LaY3TeSe3At4 (Cm)
functional: HSE06+D3(BJ)
formation energy per atom: -1.85 eV atom⁻¹

AuCu5Ga2 (I4/mmm), neutral Ga antisite on the Cu site (Ga_Cu) (next to 8 Cu and 4 Ga), relative to the pure elements, supercell of 32 atoms
functional: PBEsol
formation energy E_f: -0.04 eV

devitrite (Na2Ca3Si6O16), substitutional P on the Si site (P_Si), Wyck. 2i, x/a = 0.29, y/b = 0.92, z/c = 0.65
functional: r²SCAN with HSE06 band edges
transition level ε(+1/-1) measured from the VBM: 4.98 eV
transition level ε(+1/-1) measured down from the CBM: 1.11 eV

Rb3Sb2Br9 (P-3m1), holes
functional: HSE06 + SOC
highest power factor normalised by the relaxation time at 300 K: 6.8 ×10¹⁰ W/(m K² s)
highest power factor normalised by the relaxation time at 600 K: 14 ×10¹⁰ W/(m K² s)
highest power factor normalised by the relaxation time at 900 K: 20 ×10¹⁰ W/(m K² s)

Ca12As5N2 (C2/m)
functional: r²SCAN+rVV10
V_zz(N): -0.87 ×10²¹ V/m²
N quadrupolar asymmetry parameter η_Q: 0.57
magnitude of the N quadrupole coupling constant: 0.428 MHz
highest nuclear quadrupole resonance frequency of nitrogen: 0.381 MHz

BaEuCu2Sb2 (P-3m1)
functional: r²SCAN+rVV10
net magnetic moment μ: 1.17 μB/atom

Cs2RbTiCl6 (C2/m)
functional: r²SCAN+U+rVV10
Cs 5p electron count per atom (filled states): 6.0
VBM-referenced center of mass of the occupied Cs 5p partial DOS: -7.81 eV
Rb 4p electron count per atom (filled states): 6.0
VBM-referenced center of mass of the occupied Rb 4p partial DOS: -10.18 eV
Ti 3d electron count per atom (filled states): 2.4
Cl 3p electron count per atom (filled states): 5.6

CuInSeS (Cc), S-site vacancy (V_S), in the growth limit that most favours this defect
functional: r²SCAN with HSE06 band edges
midgap formation energy: 1.36 eV